Calculated properties

evGW@r2SCAN gives ZnInGaTeS3 (P1) a computed VBM–CBM gap of 2.80 eV.
HSE06 + spin-orbit coupling gives HgCd2O3 (mercury cadmium oxide) (R-3m) an intrinsic electrical conductivity divided by the relaxation time at 900 K of 0.0037 ×10¹⁸ per Ω m s.